Calculated properties

When MgSc₂Fe in P4/mmm is calculated with TM (remark: doubtful), the mean magnitude of the group velocity on the Fermi surface is 3.271 10⁵ m/s.